compound; symmetry; functional; result
rhombohedral SiNH6F; R3m; r2SCAN+D3(BJ); unit cell volume (hexagonal axes, 27 atoms) 267.9 Å³
rhombohedral CdInGaSiO6; R3; r2SCAN; unit cell volume (hexagonal axes, Z = 3) 321.3 Å³
orthorhombic TaMnAl; Cmcm; r2SCAN; unit cell volume (24 atoms) 358.8 Å³
tetragonal ZrSi4Ge5; I-4m2; SevenNet-0 (machine-learned potential); "unit cell volume (20 atoms) 461.3 Å³; volume per atom 23.07 Å³"
monoclinic BiScO4; P2/c; r2SCAN; "unit cell volume 151.4 Å³; number of formula units Z 2"
NaCl-type strontium oxide; -; PET-OMAD-S (machine-learned potential); "unit cell volume (Z = 4) 134.6 Å³; volume per atom 16.82 Å³"
hexagonal MnAu6Zn; P6/mmm; r2SCAN; "unit cell volume 285.4 Å³; number of formula units Z 2"
cubic Cr3Sn; Pm-3n; HISS; "unit cell volume 103.4 Å³; number of atoms in the cell 8"
monoclinic Cu2ZrSe3; P21/m; PET-OMat-S+D3(BJ) (machine-learned potential); "unit cell volume 244.9 Å³; number of atoms in the cell 12"
tetragonal Ti2WAl; P4/mmm; MS-PBEl; "unit cell volume 64.62 Å³; number of formula units Z 1; volume per atom 16.15 Å³"
monoclinic TaSCl2; C2/m; rev-vdW-DF2; "unit cell volume 363.0 Å³; number of formula units Z 4"
trigonal In2Ge; P-3m1; PBEsol; unit cell volume (Z = 22) 1700 Å³
rock-salt ZrN; Fm-3m; PBEsol; unit cell volume (8 atoms) 94.47 Å³
orthorhombic BaZn2O3; Immm; PBEsol; unit cell volume (Z = 2) 156.8 Å³
hexagonal KZnSb; P-6m2; HSEsol; unit cell volume (3 atoms) 92.88 Å³
YAcO2S; P4mm; r2SCAN; "unit cell volume 107.5 Å³; number of formula units Z 1"